rMS-RPBEl gives tetragonal LaIr2GaSi in No. 107 a cell volume per atom of 18.1 Å³/atom.
r2SCAN gives tetragonal Zn4SSe3 in No. 121 (under uniaxial strain of -1% in the [001] direction) a strain energy per atom of 0.358 meV/atom and a tension-positive uniaxial stress of -0.517 GPa.
r2SCAN+rVV10 predicts that rhombohedral Cs3NbOS3 in No. 160 has an electron effective mass m* of 1.80 m0.
r2SCAN gives SrBi3CuS6 in Pmc21 an elastic constant C11 of 104 GPa, an elastic constant C12 of 31.2 GPa, an elastic constant C13 of 23.8 GPa, an elastic constant C22 of 68.3 GPa, an elastic constant C23 of 27.5 GPa and an elastic constant C33 of 48.8 GPa.
r2SCAN predicts that tetragonal Cu2AsO4 in No. 141 has an elastic constant C11 of 275 GPa, an elastic constant C12 of 166 GPa, an elastic constant C13 of 65.8 GPa, an elastic constant C33 of 40.3 GPa, an elastic constant C44 of 20.5 GPa and an elastic constant C66 of 36.1 GPa.
HSE06 gives orthorhombic Mn2FeO5 in No. 63 a calculated bandgap energy of 0.00 eV.
MACE-MPA-0+D3(BJ) (machine-learned potential) predicts that trigonal LaGeTe3 in No. 162 (remark: without LO-TO splitting) has a highest-frequency Γ mode without LO–TO splitting of 257 1/cm.
r2SCAN with HSE06 band edges gives O-site Cl (ClO) in monoclinic AgMoO2(PO4) in No. 14 (4e site, x = 0.04, y = 0.16, z = 0.76, in the growth limit that most favours the defect) a defect formation enthalpy with the Fermi energy at midgap of 0.56 eV.